Q: What does r2SCAN give for samarium indium nitride (Sm3InN) (space group Pm-3m)?
A: The scattering efficiency of the strongest Raman line is 0 ×10⁻⁹ per cm per sr and the summed Raman efficiency ΣS_i (all peaks) is 0 ×10⁻⁹ per cm per sr.

Q: What does r2SCAN give for scandium ruthenium carbide (ScRu3C) (space group Pm-3m)?
A: The scattering efficiency of the strongest Raman line is 0 ×10⁻⁹ per cm per sr and the summed Raman efficiency ΣS_i (all peaks) is 0 ×10⁻⁹ per cm per sr.

Q: What does r2SCAN give for titanium tantalum carbide (TiTaC2) (space group P4/mmm)?
A: The scattering efficiency of the strongest Raman line is 0 ×10⁻⁹ per cm per sr and the summed Raman efficiency ΣS_i (all peaks) is 0 ×10⁻⁹ per cm per sr.